We ran HISS on UPd2Al3 [P6/mmm] (remark: not the ground state; doubtful) and found that its unit cell volume (Z = 1) is 107.4 Å³ and its volume per atom is 17.91 Å³.

We ran rSCAN on NaLiZnS2 [P3m1] and found that its volume of the conventional unit cell is 90.78 Å³, its number of formula units Z is 1 and its volume per atom is 18.16 Å³.

We ran r2SCAN+rVV10 on MoI3 [P63/mcm] and found that its unit cell volume is 288.7 Å³, its number of formula units Z is 2 and its volume per atom is 36.09 Å³.

When ScMgBiSb [P4/nmm] is calculated with PET-OMat-S (machine-learned potential), the cell volume V is 202.6 Å³ and the number of formula units Z is 2.

We ran r2SCAN+rVV10 on TcOCl2 [Immm] and found that its cell volume is 148.5 Å³, its number of atoms in the cell is 8 and its volume per atom is 18.56 Å³.

When Au2Pb5 [R-3m] is calculated with MS1, the unit cell volume (hexagonal axes, Z = 3) is 598.0 Å³ and the volume per atom is 28.48 Å³.

We ran r²SCAN on Pd5Pt [Cmmm] and found that its volume of the conventional unit cell (12 atoms) is 180.1 Å³.

We ran r²SCAN on ZnO [F-43m] and found that its unit cell volume (8 atoms) is 94.32 Å³.

We ran r²SCAN on InMo3Se6 [Amm2] and found that its cell volume V is 513.2 Å³ and its number of atoms in the cell is 20.

We ran r²SCAN on SrRh4P2 [P42/mnm] and found that its cell volume V (Z = 2) is 217.8 Å³.

When ScPb2TaO6 [Amm2] is calculated with MACE-MPA-0 (machine-learned potential), the unit-cell volume is 285.9 Å³ and the number of atoms in the cell is 20.

When Ba2SnTe3 [C2/c] is calculated with PET-MAD-S 1.6 (machine-learned potential), the cell volume (Z = 4) is 971.2 Å³.

When ordered Ba0.5Sr0.5TiO3 [Pm] is calculated with PET-OMAD-S (machine-learned potential), the cell volume V is 122.6 Å³, the number of atoms in the cell is 10 and the volume per atom is 12.26 Å³.

When Sr2IrCdIn [Cm] is calculated with HSE06, the volume of the unit cell (20 atoms) is 583.0 Å³.

When hexagonal ZnS is calculated with PBEsol+D3, the volume of the unit cell is 76.21 Å³ and the number of atoms in the cell is 4.

When Ag6Al [C2/m] is calculated with PBEsol, the unit cell volume (Z = 2) is 229.8 Å³.

When Nd8SiO4(AsO4)7 [I222] is calculated with r²SCAN, the conventional cell volume (Z = 2) is 1368 Å³.

We ran optB86b-vdW on 2H-WTe2 and found that its conventional cell volume is 152.3 Å³ and its number of atoms in the cell is 6.

When TaTiN2 [P31m] is calculated with HSE06, the unit cell volume is 129.6 Å³ and the number of atoms in the cell is 12.

We ran r2SCAN+rVV10 on Ba2RhPd [R3m] and found that its cell volume (hexagonal axes, 12 atoms) is 441.9 Å³.

We ran MS0 on CaMgTl2 [Fm-3m] and found that its unit cell volume (16 atoms) is 413.2 Å³.

When MgAgCl3 [P-31m] is calculated with SevenNet-0 (machine-learned potential) (remark: doubtful: it relaxed to a cell whose proportions differ from the given one's by over 8%), the cell volume (Z = 2) is 261.7 Å³.

We ran rev-vdW-DF2 on ZrSeHBr [R3m] and found that its volume of the unit cell (hexagonal axes) is 227.4 Å³ and its number of formula units Z is 3.

We ran r²SCAN on SrPb3V2O8 [Amm2] and found that its unit cell volume is 376.4 Å³, its number of formula units Z is 2 and its volume per atom is 13.44 Å³.